First-principles data

DFT-PBEsol run on La2FeAlO6 (space group I4/m, tetragonal), neutral Fe monovacancy (V(Fe)), 40-atom cell (remark: not the ground state) finished: mean outward shift of the defect site's first shell of neighbours = 0.115 Å, largest shift of a host atom = 0.173 Å
DFT (r2SCAN) run on Ta3Ge2 (space group P4/mbm), neutral Ge vacancy, 30-atom cell finished: mean outward shift of the defect site's first shell of neighbours = -0.074 Å, largest shift of a host atom = 0.212 Å